RPBE predicts that Mo3Sb7 (No. 229) has a cell volume V (Z = 4) of 918.8 Å³.
r²SCAN gives CdSn2As2 (No. 166) a cell volume V (hexagonal axes) of 370.0 Å³ and a number of formula units Z of 3.
vdW-DF-cx predicts that LaMo2Si2C (No. 123) has a cell volume V (6 atoms) of 96.71 Å³.
PBEsol predicts that Pt2AgGa (P4/mmm) has a cell volume V (Z = 1) of 60.31 Å³.
r²SCAN+U predicts that SrAlCr2O8 (No. 8) has a cell volume V (Z = 2) of 327.1 Å³ and a volume per atom of 13.63 Å³.
LDA gives B5P3Sb2 (No. 160) a cell volume V (hexagonal axes, Z = 3) of 412.1 Å³.
PBEsol gives Fe2Al (I4/mmm) a cell volume V of 69.62 Å³ and a number of atoms in the cell of 6.
r²SCAN+rVV10 predicts that ZrWSnS6 (P3m1) has a cell volume V (Z = 1) of 190.4 Å³ and a volume per atom of 21.15 Å³.
PBEsol gives LaPaO4 (I41/amd) a cell volume V of 329.0 Å³ and a number of formula units Z of 4.
r²SCAN+rVV10 predicts that YFe2CoC (No. 123) has a cell volume V of 64.87 Å³, a number of formula units Z of 1 and a volume per atom of 12.97 Å³.
r²SCAN+rVV10 gives Ga4SnSb2Se (No. 82) a cell volume V of 440.5 Å³ and a number of atoms in the cell of 16.
r²SCAN predicts that Fe14AlSi (No. 123) has a cell volume V of 187.5 Å³, a number of formula units Z of 1 and a volume per atom of 11.72 Å³.
LDA gives CsRb2WO3F3 (R3) a cell volume V (hexagonal axes, 30 atoms) of 547.8 Å³.
HSE06 predicts that SiC (Pnnm) has a cell volume V of 85.86 Å³, a number of formula units Z of 4 and a volume per atom of 10.73 Å³.
r²SCAN gives URhGa5 (P4/mmm) a cell volume V of 123.5 Å³ and a number of atoms in the cell of 7.
r²SCAN gives RbTaP2O8 (No. 12) a cell volume V (Z = 2) of 378.7 Å³ and a volume per atom of 15.78 Å³.